Q: What does PBEsol+DMFT give for a (101) slab of Nb5Te4 [I4/m] (film thickness 6.8 Å)?
A: The electronic specific-heat coefficient γ is 14.598 mJ/(mol K²).

Q: What does PBEsol+DMFT give for MoWPt4Si6 [Pm]?
A: The electronic specific-heat coefficient γ is 5.56 mJ/(mol K²).